Calculated properties

1. hydrogen disulfide in P2₁: r2SCAN+D4 unit-cell volume 129.7 Å³, number of atoms in the cell 8
2. ZnCu3S4 in P-43m: DFT-r2SCAN unit-cell volume (8 atoms) 142.4 Å³
3. ordered CuSe₀.₅S₁.₅ in P2₁: r2SCAN+rVV10 unit-cell volume 199.9 Å³, number of atoms in the cell 12
4. zirconium disulfide in Fm3̄m: DFT-PBEsol unit-cell volume 237.0 Å³, number of atoms in the cell 12, volume per atom 19.75 Å³
5. Fe₁₁Co₇Al₂ in P4/mmm: DFT-r2SCAN unit-cell volume 229.8 Å³, number of formula units Z 1
6. Li₂AlBO₄ in I4̄: DFT-r2SCAN unit-cell volume 137.8 Å³, number of atoms in the cell 16
7. VOBr in R-3m: r2SCAN+rVV10 unit-cell volume (hexagonal axes) 286.6 Å³, number of atoms in the cell 18
8. aluminum monoselenide in Fm3̄m: DFT-r2SCAN unit-cell volume 160.6 Å³, number of formula units Z 4
9. brookite (titanium dioxide): GFN1-xTB (tight binding) unit-cell volume 230.6 Å³, number of atoms in the cell 24
10. yttrium metaphosphate in P6̄c2: DFT-r2SCAN unit-cell volume (Z = 2) 444.6 Å³
11. TmRhSb in Pnma: DFT-r2SCAN unit-cell volume (Z = 4) 246.2 Å³
12. alpha-quartz silica: DFT-r2SCAN unit-cell volume (9 atoms) 113.7 Å³
13. MoSiC₂ in P3m1: DFT-r2SCAN unit-cell volume (Z = 2) 91.95 Å³
14. CuAmOS in P4/nmm: DFT-r2SCAN unit-cell volume (8 atoms) 126.8 Å³
15. KCuZnTe₂ in I4̄m2: DFT-r2SCAN unit-cell volume (10 atoms) 274.0 Å³
16. Zr₃Ru₂Cu in P4/mmm: DFT-r2SCAN unit-cell volume (6 atoms) 104.1 Å³